DFT results

Q: What does r2SCAN give for BaMg2PdAl (P4/mmm)?
A: The energy above hull is 68 meV/atom, the cohesive energy is 3.02 eV/atom, the states at Fermi level is 0.26 per eV per atom, the unenhanced Sommerfeld coefficient is 3.10 mJ/(mol K²) and the density is 4.12 g/cm³.

Q: What does r2SCAN give for Ti4C3P (P63/mmc)?
A: The energy above hull is 2 meV/atom, the cohesive energy is 6.68 eV/atom, the states at Fermi level is 0.31 per eV per atom, the unenhanced Sommerfeld coefficient is 5.76 mJ/(mol K²) and the density is 4.73 g/cm³.

Task: estimate the r2SCAN result for BaPdF4 (I4/mcm).
Answer: vibrational entropy (50 K) 23.4 J/(mol K), vibrational entropy (100 K) 63.6 J/(mol K), vibrational entropy (200 K) 131.4 J/(mol K), vibrational entropy (298 K) 181.2 J/(mol K), vibrational entropy (600 K) 278.4 J/(mol K) and vibrational entropy (1000 K) 353.4 J/(mol K)

Task: estimate the r²SCAN, harmonic, at constant volume result for Ta3AlC2 (P63/mmc).
Answer: harmonic heat capacity at 298 K by r2SCAN 116.4 J/(mol K)

Q: What does r2SCAN give for La2Pd6As (C2/m)?
A: The energy above hull is 55 meV/atom, the cohesive energy is 4.75 eV/atom, the states at Fermi level is 0.70 per eV per atom, the unenhanced Sommerfeld coefficient is 14.85 mJ/(mol K²) and the density is 9.59 g/cm³.

Q: What does r2SCAN give for NdAg2Ge2 (I4/mmm)?
A: The vibrational entropy (50 K) is 30.5 J/(mol K), the vibrational entropy (100 K) is 84.0 J/(mol K), the vibrational entropy (200 K) is 158.0 J/(mol K), the vibrational entropy (298 K) is 205.5 J/(mol K), the vibrational entropy (600 K) is 291.0 J/(mol K) and the vibrational entropy (1000 K) is 354.5 J/(mol K).

Q: What does r²SCAN+rVV10 give for Ga17Sb37Te40Se6 glass (at.%) (remark: a learned potential made the glass)?
A: The vibrational entropy at 300 K is 5.59 k_B per atom and the zero-point energy is 20.1 meV/atom.

Q: What does r2SCAN give for TaNb4Ni4P4 (I4/m)?
A: The energy above hull is 0.0 meV/atom, the cohesive energy is 5.98 eV/atom, the states at Fermi level is 0.40 per eV per atom, the unenhanced Sommerfeld coefficient is 12.3 mJ/(mol K²), the density is 8.76 g/cm³ and the formation energy with spin-orbit coupling is -0.918 eV/atom.

Task: estimate the r2SCAN result for LaAg5Al2 (Immm).
Answer: energy above hull 91 meV/atom, cohesive energy 3.36 eV/atom, states at Fermi level 0.41 per eV per atom, unenhanced Sommerfeld coefficient 7.76 mJ/(mol K²) and density 7.54 g/cm³

Task: estimate the PBEsol+DMFT result for Mg3Ni2In2 (R-3m).
Answer: electronic heat capacity coefficient γ 5.978 mJ/(mol K²)

Task: estimate the r2SCAN result for LaYCo10 (Pmmm).
Answer: energy above hull 45 meV/atom, cohesive energy 4.63 eV/atom, states at Fermi level 0.67 per eV per atom, unenhanced Sommerfeld coefficient 18.8 mJ/(mol K²) and density 7.91 g/cm³

Task: estimate the PBEsol+DMFT result for MgCoGa (I4mm).
Answer: electronic heat capacity coefficient γ 15.675 mJ/(mol K²)

Q: What does r2SCAN give for V2W3 (P-1)?
A: The energy above hull is 5 meV/atom, the cohesive energy is 6.74 eV/atom, the states at Fermi level is 0.56 per eV per atom, the unenhanced Sommerfeld coefficient is 6.65 mJ/(mol K²), the density is 14.64 g/cm³ and the formation energy with spin-orbit coupling is -0.075 eV/atom.

Task: estimate the r2SCAN result for HfTiPd (P4/nmm).
Answer: energy above hull 13 meV/atom, cohesive energy 5.52 eV/atom, states at Fermi level 0.60 per eV per atom, unenhanced Sommerfeld coefficient 4.23 mJ/(mol K²), density 10.46 g/cm³ and formation energy with spin-orbit coupling -0.471 eV/atom

Task: estimate the r2SCAN result for YScInGa (F-43m).
Answer: energy above hull 120 meV/atom, cohesive energy 3.90 eV/atom, states at Fermi level 0.48 per eV per atom, unenhanced Sommerfeld coefficient 4.56 mJ/(mol K²) and density 5.84 g/cm³

Q: What does LDA give for magnesium germanium nitride (MgGeN2) (R-3m)?
A: The mean linear thermal expansion coefficient at 300 K is 8.360 10⁻⁶/K, the mean Grüneisen parameter at 300 K is 1.678, the heat capacity at constant pressure at 300 K is 72.92 J/(mol K) and the entropy at 298.15 K is 56.56 J/(mol K).

Task: estimate the r²SCAN+U result for CaVF4 (I41md).
Answer: vibrational entropy (50 K) 10.2 J/(mol K), vibrational entropy (100 K) 38.4 J/(mol K), vibrational entropy (200 K) 98.4 J/(mol K), vibrational entropy (298 K) 145.8 J/(mol K), vibrational entropy (600 K) 242.4 J/(mol K) and vibrational entropy (1000 K) 316.8 J/(mol K)

Task: estimate the r²SCAN, harmonic result for TiRu6Ga5 (Cmmm).
Answer: vibrational entropy at 298 K by r2SCAN 366 J/(mol K), highest phonon at Γ without the LO shift by r2SCAN 257 cm⁻¹, most imaginary phonon (negative, or 0 if there is none) by r2SCAN 0 cm⁻¹, lowest optical phonon at Γ (negative if imaginary) by r2SCAN 91 cm⁻¹, mean phonon frequency by r2SCAN 181 cm⁻¹ and zero-point energy by r2SCAN 33.7 meV per atom

Q: What does r2SCAN give for Zr2Pt (Pnma)?
A: The energy above hull is 16 meV/atom, the cohesive energy is 6.50 eV/atom, the states at Fermi level is 0.77 per eV per atom, the unenhanced Sommerfeld coefficient is 5.46 mJ/(mol K²), the density is 10.01 g/cm³ and the formation energy with spin-orbit coupling is -0.816 eV/atom.

Task: estimate the r²SCAN+rVV10 result for K3Ce3SnSe8 (R-3m).
Answer: energy above hull 44 meV/atom, cohesive energy 4.39 eV/atom, states at Fermi level 0.83 per eV per atom, unenhanced Sommerfeld coefficient 29.4 mJ/(mol K²), density 4.46 g/cm³ and formation energy with spin-orbit coupling -1.666 eV/atom

Q: What does r2SCAN give for BaPt2Si (Pnma)?
A: The energy above hull is 25 meV/atom, the cohesive energy is 5.50 eV/atom, the states at Fermi level is 0.27 per eV per atom, the unenhanced Sommerfeld coefficient is 2.56 mJ/(mol K²), the density is 10.19 g/cm³ and the formation energy with spin-orbit coupling is -0.942 eV/atom.

Q: What does r2SCAN give for YCo4B (P6/mmm)?
A: The vibrational entropy (50 K) is 9.0 J/(mol K), the vibrational entropy (100 K) is 42.0 J/(mol K), the vibrational entropy (200 K) is 108.0 J/(mol K), the vibrational entropy (298 K) is 157.2 J/(mol K), the vibrational entropy (600 K) is 254.4 J/(mol K) and the vibrational entropy (1000 K) is 329.4 J/(mol K).

Q: What does PBEsol+DMFT give for HfFeGe (I4/mmm)?
A: The electronic heat capacity coefficient γ is 26.817 mJ/(mol K²).

Q: What does r²SCAN+rVV10, harmonic, at constant volume give for LiBiS2 (P-3m1)?
A: The harmonic heat capacity at 298 K by r2SCAN is 94.0 J/(mol K).